Simulation summary

Task: estimate the r2SCAN+rVV10 result for Ti(0001) in contact with YB₆(111) (remark: this method failed its lab check).
Answer: work of separation W_sep 4.03 J/m^2 and W_adh (upper limit 2 × metal surface energy) 4.03 J/m^2

Task: estimate the HSE06 + SOC result for electrons in ZnBe2S3 in Fdd2.
Answer: maximum power factor divided by relaxation time at 300 K 7.5 ×10¹⁰ W/(m K² s), maximum power factor divided by relaxation time at 600 K 25 ×10¹⁰ W/(m K² s) and maximum power factor divided by relaxation time at 900 K 45 ×10¹⁰ W/(m K² s)

Task: estimate the r2SCAN result for hexagonal LuGaO₃ in P6₃/mmc.
Answer: effective hole mass parallel to the ab plane 1.6 m_0 and hole effective mass along the c axis 1.1 m_0

Task: estimate the r2SCAN + SOC result for tetragonal Cu₂AlBS₄ in I4̄.
Answer: spin splitting ΔEVB 2 meV, valence-band linear Rashba/Dresselhaus spin-splitting coefficient 0.07 eV Å and spin-orbit-induced spin splitting in the conduction band 0.00 meV

Q: What does HSE06 give for orthorhombic RbCu₂Br₂Cl in Cmcm?
A: The calculated band-gap energy is 3.48 eV.

Task: estimate the r2SCAN result for orthorhombic La₄Si₇ in C222₁.
Answer: ⟨q_Bader⟩(La) 1.42 e and ⟨q_Bader⟩(Si) -0.81 e

Task: estimate the r2SCAN result for Li2MnNpO6 in R3.
Answer: magnetic moment on the manganese atom 2.48 μ_B and magnetic moment on the neptunium atom 1.08 μ_B

Q: What does HSE06 give for monoclinic TaSbO₅ in Cc?
A: The calculated band-gap energy is 4.09 eV.

Task: estimate the r2SCAN result for tetragonal YPd₂Ge₂ in I4/mmm.
Answer: ε″ (interband, 3 eV) 9.2 and ε″ (interband, 5 eV) 7.9

Q: What does r2SCAN give for Sc2HfCu in P4/mmm (+1% uniaxial strain along [001], other dimensions held)?
A: The mean density of states in a window of roughly ±0.2 eV centred on EF is 1.028 states/eV per atom, the average vF is 2.821 10⁵ m/s, the E_strain is 0.786 meV per atom and the uniaxial tensile stress (negative in compression) is 1.301 GPa.

Task: estimate the r2SCAN result for triclinic Au₇Sn₅ in P1̄.
Answer: Fermi-level density of states g(EF) in the presence of SOC 0.37 per eV per atom

Task: estimate the r2SCAN+rVV10 result for hexagonal CmHAt₂ in P6₃/mmc.
Answer: electron affinity of the monolayer 3.11 eV, monolayer thickness between outermost atomic centers 4.48 Å, monolayer strain on release from the crystal 0.0 %, stacking period per layer in the parent crystal 7.99 Å and shortest interatomic distance between layers 4.24 Å